Calculated properties

Compound & Symmetry & Functional & Result \\
\hline
BaMgAg$_2$Al$_2$ & P$\bar{3}$m1 & LDA & cell volume V 135.6 Å³; number of atoms in the cell 6; volume per atom 22.60 Å³ \\
AgZnAlS3 & Cm & vdW-DF3-opt1 & volume of the unit cell (12 atoms) 244.7 Å³ \\
Mo2ZnC & R-3m & vdW-DF & volume of the unit cell (hexagonal axes, Z = 3) 167.1 Å³ \\
Cu$_3$PBi & Pmm2 & PET-OMat-S (machine-learned potential) & unit-cell volume (5 atoms) 92.26 Å³ \\
alpha-beryllium hydride & Ibam & r2SCAN & volume of the unit cell (Z = 12) 280.4 Å³; volume per atom 7.790 Å³ \\
Cd2SeTe & R3m & bond-order (force field) & unit-cell volume (hexagonal axes) 367.9 Å³; number of formula units Z 3; volume per atom 30.66 Å³ \\
CaY2Te3 & P-3m1 & r2SCAN+rVV10 & unit cell volume 178.7 Å³; number of atoms in the cell 6 \\
BeHfF$_6$ & I$\bar{4}$ & r2SCAN & unit cell volume (Z = 2) 194.2 Å³; volume per atom 12.14 Å³ \\
CuGe$_2$Sb$_2$ & P4/mmm & r2SCAN+rVV10 & unit cell volume (5 atoms) 108.1 Å³ \\
Ni$_2$Rh$_2$O$_5$ & C2/m & r2SCAN+U & cell volume V (Z = 4) 380.5 Å³ \\
Sc$_6$SiSe$_5$ & C2/m & r2SCAN & cell volume (Z = 2) 492.2 Å³; volume per atom 20.51 Å³ \\
CsCl-type IrGa & Pm-3m & PW91 & unit cell volume 28.97 Å³; number of atoms in the cell 2 \\
Sc2Ti2O7 & C2/m & PBEsol & cell volume V 284.9 Å³; number of atoms in the cell 22 \\
BaPt & P63/mmc & PBEsol & cell volume 118.0 Å³; number of atoms in the cell 4 \\
Sc$_2$Ge$_2$O$_7$ (scandium pyrogermanate) & Fd$\bar{3}$m & rigid-ion Morse (force field) & unit cell volume 915.9 Å³; number of formula units Z 8; volume per atom 10.41 Å³ \\
ScHfCu4 & P4/mmm & PBEsol & conventional cell volume (6 atoms) 87.42 Å³ \\
As$_2$Se$_3$ (arsenic triselenide) & R$\bar{3}$m & r2SCAN+D4 & unit cell volume (hexagonal axes) 348.2 Å³; number of formula units Z 3 \\
ZnCd3Te4 & P-43m & SevenNet-0 (machine-learned potential) & volume of the conventional unit cell 276.9 Å³; number of formula units Z 1 \\
PtFe$_3$ & P4/mmm & MACE-MPA-0 (machine-learned potential) & unit cell volume (Z = 1) 52.27 Å³; volume per atom 13.07 Å³ \\
Y$_4$MgZn$_2$Al & R$\bar{3}$m & r2SCAN & unit cell volume (hexagonal axes, 24 atoms) 578.9 Å³ \\
MgAl$_{14}$O$_{18}$(NO$_3$)$_2$(OH)$_6$ & R$\bar{3}$ & r2SCAN+rVV10 & unit cell volume (hexagonal axes) 1388 Å³; number of atoms in the cell 159 \\
Fe$_3$CoNi$_{12}$ & P4/mmm & r2SCAN+rVV10 & unit cell volume (16 atoms) 171.0 Å³ \\
Cd$_2$P$_3$Cl & C2/c & r2SCAN+rVV10 & cell volume 532.8 Å³; number of atoms in the cell 24 \\
Hg$_3$Zn$_5$S$_7$Se & P3m1 & PBEsol & volume of the unit cell 349.5 Å³; number of formula units Z 1 \\